First-principles data

tetragonal La₂TiAlSe₆ [P4/mmm] by PBEsol → unit cell volume (10 atoms) 233.7 Å³
ScPdP [P-62m] by r2SCAN → cell volume V 142.6 Å³, number of formula units Z 3, volume per atom 15.84 Å³
trigonal W₃MoS₇Se [P3m1] by GFN1-xTB (tight binding) → unit cell volume 207.8 Å³, number of atoms in the cell 12
tetragonal Ca₅Ag₂Al [I4/mcm] by r2SCAN → unit cell volume (Z = 4) 955.2 Å³
Ca2IrTaO6 [P21/c] by PBEsol → cell volume 233.0 Å³, number of formula units Z 2
calcium-ferrite-type CaGa₂O₄ [Pnma] by r2SCAN+rVV10 → conventional cell volume 285.0 Å³, number of formula units Z 4
Sr3CaMg4O8 [Pm] by SevenNet-l3i5 (machine-learned potential) → volume of the conventional unit cell 213.1 Å³, number of formula units Z 1, volume per atom 13.32 Å³
tetragonal NaBaTeF [P4/nmm] by PBEsol → volume of the conventional unit cell (Z = 2) 213.4 Å³, volume per atom 26.67 Å³
rhombohedral Ga₅N₃As₂ [R3m] by CHGNet 0.3.0 (machine-learned potential) (remark: doubtful: it relaxed to a cell whose proportions differ from the given one's by over 8%) → unit-cell volume (hexagonal axes) 463.5 Å³, number of formula units Z 3, volume per atom 15.45 Å³
stannite Cu2CdSnS4 [I-42m] by r2SCAN+rVV10 → volume of the unit cell (16 atoms) 334.6 Å³
monoclinic NaIn(CO₃)₂ [P2/c] by HSE06 → cell volume V 236.2 Å³, number of formula units Z 2, volume per atom 11.81 Å³
trigonal HgCl₂ [P3̄m1] by rev-vdW-DF2 → unit cell volume 77.28 Å³, number of formula units Z 1
orthorhombic Ag₂SiS₃ [Cmc2₁] by r2SCAN+rVV10 → unit cell volume 501.1 Å³, number of atoms in the cell 24
orthorhombic In₄GaAs₃P₂ [Imm2] by MACE-MPA-0 (machine-learned potential) → unit cell volume 432.3 Å³, number of atoms in the cell 20, volume per atom 21.61 Å³
orthorhombic La₃Tl₂ [Immm] by PBEsol → unit-cell volume (Z = 2) 313.5 Å³, volume per atom 31.35 Å³
triclinic C₂₀H₁₄N₄ [P1̄] by HSE06+D3 → volume of the unit cell (Z = 1) 376.1 Å³